cadmium tin phosphide chalcopyrite, +6.75% shear, axes [001] and [100] / PBEsol / lowest Γ-point phonon frequency excluding acoustic modes (imaginary reported as negative) 55.41 cm⁻¹
Au2In2B (Immm, #71) / PBEsol / lowest Γ-point phonon frequency excluding acoustic modes (imaginary reported as negative) -223.3 cm⁻¹
PtPbBiO6 (P312, #149), -1.2% (0001) biaxial strain / PBEsol / lowest Γ-point phonon frequency excluding acoustic modes (imaginary reported as negative) 67.00 cm⁻¹
rhombohedral CoLa2MnO6 / MACE-MPA-0 (machine-learned potential) / lowest Γ-point phonon frequency excluding acoustic modes (imaginary reported as negative) 24.68 cm⁻¹
Heusler FeCo2Ga, +1.5% strain along [111], no Poisson relaxation / PBEsol / lowest Γ-point phonon frequency excluding acoustic modes (imaginary reported as negative) 207.0 cm⁻¹
LuScCu2O4 (P-3m1, #164) / MACE-MPA-0+D3(BJ) (machine-learned potential) / lowest Γ-point phonon frequency excluding acoustic modes (imaginary reported as negative) 26.48 cm⁻¹
Ti2Sn (P6_3/mmc, #194), +1.5% (0001) biaxial strain / PBEsol / lowest Γ-point phonon frequency excluding acoustic modes (imaginary reported as negative) 76.77 cm⁻¹
ScPt (Cmcm, #63) / SevenNet-l3i5 (machine-learned potential) / lowest Γ-point phonon frequency excluding acoustic modes (imaginary reported as negative) 63.80 cm⁻¹
Cd2Al2O5 (R3m, #160) / MACE-MPA-0 (machine-learned potential) / lowest Γ-point phonon frequency excluding acoustic modes (imaginary reported as negative) 51.63 cm⁻¹
HgZn5S3Te3 (P3m1, #156) / PET-OMAD-S (machine-learned potential) / lowest Γ-point phonon frequency excluding acoustic modes (imaginary reported as negative) 18.30 cm⁻¹
La2PdNiBi2 (P-6m2, #187) / HSE06 / lowest Γ-point phonon frequency excluding acoustic modes (imaginary reported as negative) -48.86 cm⁻¹
zinc gallium selenide (P-42m, #111) / LDA / lowest Γ-point phonon frequency excluding acoustic modes (imaginary reported as negative) 75.41 cm⁻¹
CeNI (P4/nmm, #129) / MACE-MPA-0+D3(BJ) (machine-learned potential) / lowest Γ-point phonon frequency excluding acoustic modes (imaginary reported as negative) 57.21 cm⁻¹
CsPbI3 (Cmcm) / PBEsol / lowest Γ-point phonon frequency excluding acoustic modes (imaginary reported as negative) 22.43 cm⁻¹ / orientationally averaged electronic relative permittivity ε_r,∞ 5.271 / n_avg (long-wavelength limit, mean over directions) 2.296 [observed: CsPbI3 (phase not stated): refractive index 2.46 (at 435 nm)]
Ag2ZnSiSe4 (I-42m, #121), with the lattice vectors of Ag2ZnSiS4 / PBEsol / lowest Γ-point phonon frequency excluding acoustic modes (imaginary reported as negative) -39.79 cm⁻¹
SnPd2Cu (Fm-3m, #225) / MACE-MPA-0 (machine-learned potential) / lowest Γ-point phonon frequency excluding acoustic modes (imaginary reported as negative) 110.4 cm⁻¹
MnNbPt2 (P4/mmm, #123) / r2SCAN / lowest Γ-point phonon frequency excluding acoustic modes (imaginary reported as negative) 89.39 cm⁻¹
ordered W0.25Mo0.75SeTe (P3m1, #156) / r2SCAN+D3(BJ) / lowest Γ-point phonon frequency excluding acoustic modes (imaginary reported as negative) 16.23 cm⁻¹
ZrTeHBr (R3m, #160), with the lattice vectors of ZrTeHI / r2SCAN+D3(BJ) / lowest Γ-point phonon frequency excluding acoustic modes (imaginary reported as negative) 101.9 cm⁻¹
ordered PbSe0.8Te0.2 (C2/m, #12), ε_[001] = +0.75%, uniaxial / SevenNet-0 (machine-learned potential) / lowest Γ-point phonon frequency excluding acoustic modes (imaginary reported as negative) 31.38 cm⁻¹
ZrRuFeSn (F-43m, #216) / PBEsol / lowest Γ-point phonon frequency excluding acoustic modes (imaginary reported as negative) 195.2 cm⁻¹
Ca2RhAl3 (R-3m, #166) / PBEsol / lowest Γ-point phonon frequency excluding acoustic modes (imaginary reported as negative) 115.9 cm⁻¹ / phonon resistivity ρ_ph perpendicular to c at T = 300 K 22.02 μΩ·cm / ρ_ph(300 K) along c 17.28 μΩ·cm / electron-phonon coupling parameter 0.345 / electron MFP at 300 K 8.254 nm
AlSiTe (R-3m, #166), +3% shear, axes [1-100] and [0001] / rev-vdW-DF2 / lowest Γ-point phonon frequency excluding acoustic modes (imaginary reported as negative) 42.49 cm⁻¹ / average lattice thermal conductivity at 300 K 17.50 W/(m·K) / κ_L (⊥ c, 300 K) 24.93 W/(m·K) / lattice thermal conductivity in the c direction at 300 K 2.646 W/(m·K) / average lattice thermal conductivity of the isotopically pure crystal at 300 K 19.41 W/(m·K)
PdNiGe (P4/nmm, #129), +0.75% (110) biaxial strain / PBEsol / lowest Γ-point phonon frequency excluding acoustic modes (imaginary reported as negative) 96.77 cm⁻¹